Simulation summary

orthorhombic Mn2ZrBC (space group Cmcm) by r²SCAN → mean Bader charge (Zr) 1.91 e, mean Bader charge (Mn) 0.45 e, mean Bader charge (B) -1.09 e, mean Bader charge (C) -1.72 e
monoclinic Pd8ScSb2 (space group C2/m) by r²SCAN → mean Bader charge (Sc) 1.68 e, mean Bader charge (Pd) -0.35 e, mean Bader charge (Sb) 0.58 e
orthorhombic Ga3AgCa2 (space group Fmmm) by r²SCAN → mean Bader charge (Ca) 1.38 e, mean Bader charge (Ag) -0.86 e, mean Bader charge (Ga) -0.63 e
monoclinic SnMgP (space group C2/m) by r²SCAN+rVV10 → mean Bader charge (Mg) 1.62 e, mean Bader charge (Sn) 0.24 e, mean Bader charge (P) -1.86 e
cubic Pb3Lu (space group Pm-3m) by r²SCAN → mean Bader charge (Lu) 1.48 e, mean Bader charge (Pb) -0.49 e
La2CoCu3As4 (space group P-4m2) by r²SCAN → mean Bader charge (La) 1.58 e, mean Bader charge (Co) 0.01 e, mean Bader charge (Cu) 0.02 e, mean Bader charge (As) -0.81 e
LiPuZrSe4 (space group Imma) by r²SCAN+rVV10 → mean Bader charge (Li) 0.90 e, mean Bader charge (Pu) 1.73 e, mean Bader charge (Zr) 2.06 e, mean Bader charge (Se) -1.17 e
TiVMnFe (space group P4mm) by r²SCAN → mean Bader charge (Ti) 1.14 e, mean Bader charge (V) 0.70 e, mean Bader charge (Mn) -0.84 e, mean Bader charge (Fe) -1.00 e
tetragonal Ba4Sb2O (space group I4mm) by r²SCAN+rVV10 → mean Bader charge (Ba) 1.32 e, mean Bader charge (Sb) -1.91 e, mean Bader charge (O) -1.47 e
tetragonal TcLi2NaO4 (space group I-42m) by r²SCAN → mean Bader charge (Na) 0.88 e, mean Bader charge (Li) 0.90 e, mean Bader charge (Tc) 2.14 e, mean Bader charge (O) -1.20 e
orthorhombic AgCa2Ge3 (space group Fddd) by r²SCAN → mean Bader charge (Ca) 1.42 e, mean Bader charge (Ag) -0.60 e, mean Bader charge (Ge) -0.75 e
tetragonal Zn2PtBaP (space group I4mm) by r²SCAN → mean Bader charge (Ba) 1.30 e, mean Bader charge (Pt) -1.11 e, mean Bader charge (Zn) 0.41 e, mean Bader charge (P) -1.01 e